[a calculation of effective masses (r²SCAN on HSE06's structure, without spin-orbit coupling)] chromatite (CaCrO₄): splitting between the spin-up and spin-down conduction band minima = 0.00 eV, energy separation to the next conduction band at the CBM = 0.40 eV, smallest separation ΔE_min to the next band for near-edge hole states = 0.06 eV, smallest principal effective mass of holes = 4.09 m0, largest principal effective mass of holes = 10.29 m0, energy separation between the VBM and the opposite-spin valence band edge = 0.00 eV